When La5CoAl2 (Pbam) is calculated with r²SCAN, the shortest La–Co bond length is 2.55 Å and the shortest La–Al bond length is 3.20 Å.